CoPV in Pnma / r2SCAN meta-GGA / volume of the unit cell 136.6 Å³ / number of atoms in the cell 12 / volume per atom 11.38 Å³
NOP in Cc / rVV10 / volume of the unit cell 150.9 Å³ / number of formula units Z 4 / volume per atom 12.57 Å³
AuPd2Zn in P4/mmm / PET-OMAD-S (machine-learned potential) / unit cell volume (4 atoms) 59.22 Å³
Ba2NbO6Sc in P4/mmm / GGA-PBE / unit cell volume (10 atoms) 144.2 Å³
CoGaMo4S8 in F-43m / GGA-PBEsol / cell volume 942.6 Å³ / number of formula units Z 4
NbWB2 in Amm2 / r2SCAN meta-GGA / cell volume V (Z = 2) 86.64 Å³
SrTiF6 (strontium hexafluorotitanate) in R-3m / r2SCAN meta-GGA / cell volume (hexagonal axes, 24 atoms) 310.1 Å³ / volume per atom 12.92 Å³
B32O27S14 in P1 / r2SCAN+rVV10 / unit cell volume 835.8 Å³ / number of atoms in the cell 73
F2N2O6Zr in P-3m1 / r2SCAN+D3(BJ) / conventional cell volume 128.7 Å³ / number of atoms in the cell 11
K2SiZn in Cmcm / r2SCAN meta-GGA / unit-cell volume (Z = 4) 488.2 Å³
Co7Si in Im-3m / r2SCAN meta-GGA / volume of the conventional unit cell (16 atoms) 175.2 Å³
Be in P63/mmc / r2SCAN+D3 / volume of the unit cell (2 atoms) 15.38 Å³